DFT results

crystal  symmetry  functional  temperature coefficient of the conduction band edge at 300 K (fixed lattice) [meV/K]  zero-point renormalization of the conduction band minimum at fixed lattice parameters [meV]  CB edge energy shift ΔEc at 300 K excluding lattice expansion [meV]
Mg2SiSe4  Pnma  r2SCAN  -0.21  -65  -102